Computed values

formula  symmetry  functional  average plasma frequency [eV]
tetragonal Lu2CN  P4/mmm  r2SCAN, from the Fermi surface  5.45